When Mg₃Ba₃AsP₂H₃ (R3) is calculated with TM, the unit cell volume (hexagonal axes, Z = 3) is 749.9 Å³ and the volume per atom is 20.83 Å³.
When OsPb₂CaO₆ (P2₁/c) is calculated with r2SCAN+rVV10, the cell volume (20 atoms) is 274.4 Å³.
We ran r2SCAN+rVV10 on RbK3Na2Br6 (C2/m) and found that its volume of the unit cell (24 atoms) is 786.7 Å³.
When Cs₆S₂ICl (P6̄m2) is calculated with PBE, the volume of the unit cell (10 atoms) is 542.5 Å³.